| crystal | space group | system | functional | remark | result |
|---|---|---|---|---|---|
| Ca$_2$RhTaO$_6$ | P2$_1$/c | positive charge carriers (holes) | HSE06 + spin-orbit coupling | - | maximum PF/τ at room temperature 16 ×10¹⁰ W/(m K² s); maximum PF/τ at 600 K 27 ×10¹⁰ W/(m K² s); maximum PF/τ at 900 K 31 ×10¹⁰ W/(m K² s) |
| BaZrGe$_2$O$_7$ | C2 | - | r2SCAN | signs depend on the cell's orientation | second harmonic generation (SHG) coefficient d$_{22}$ -1.25 pm/V; second harmonic generation (SHG) coefficient d$_{14}$ -1.14 pm/V; second harmonic generation (SHG) coefficient d$_{23}$ 0.97 pm/V; second harmonic generation (SHG) coefficient d$_{16}$ -0.12 pm/V |